Calculated properties

compound, symmetry, method, result
Ga2Ni5Te4, P-3m1, r2SCAN+rVV10, occupation n_3d per Ni atom 8.9; occupied Ni 3d band centre relative to E_F -2.08 eV; occupation n_4s per Ga atom 1.4; occupied Ga 4s band centre relative to E_F -6.35 eV; occupation n_4p per Ga atom 2.2; occupation n_5s per Te atom 1.8
Ag7Ga2Zn3, Fmmm, r²SCAN, occupation n_4p per Ga atom 3.0; occupied Ga 4p band centre relative to E_F -3.47 eV
CK2N4O5, P2_1/c, r²SCAN, occupation n_2p per O atom 4.6; barycentre of the filled part of the O 2p band referenced to the valence band edge E_v -2.84 eV
Cs4O4Pa, C2/m, r2SCAN+rVV10, occupation n_2p per O atom 4.9; occupied O 2p band centre relative to E_F -4.09 eV
Au6NiZn12, R-3m, r²SCAN, occupation n_3d per Ni atom 9.1; occupied Ni 3d band centre relative to E_F -1.84 eV; occupation n_5d per Au atom 9.8; occupied Au 5d band centre relative to E_F -5.02 eV; occupation n_3d per Zn atom 10; occupied Zn 3d band centre relative to E_F -7.76 eV
Ba2GaScSe5, Cmc2_1, r2SCAN+rVV10, occupation n_5p per Ba atom 6.0; barycentre of the filled part of the Ba 5p band referenced to the valence band edge E_v -12.17 eV; occupation n_3d per Sc atom 1.6; occupation n_4s per Ga atom 1.0; barycentre of the filled part of the Ga 4s band referenced to the valence band edge E_v -6.94 eV; occupation n_4p per Ga atom 1.8
C2GeTa4, Cmcm, r²SCAN, occupation n_5d per Ta atom 3.9; occupied Ta 5d band centre relative to E_F -3.76 eV; occupation n_4s per Ge atom 1.3; occupied Ge 4s band centre relative to E_F -10.44 eV; occupation n_4p per Ge atom 3.0; occupied Ge 4p band centre relative to E_F -4.45 eV
AlCuFeTi, F-43m, r²SCAN, occupation n_3d per Ti atom 3.0; occupied Ti 3d band centre relative to E_F -1.96 eV; occupation n_3d per Fe atom 7.0; occupied Fe 3d band centre relative to E_F -1.72 eV; occupation n_3d per Cu atom 9.6; occupied Cu 3d band centre relative to E_F -3.86 eV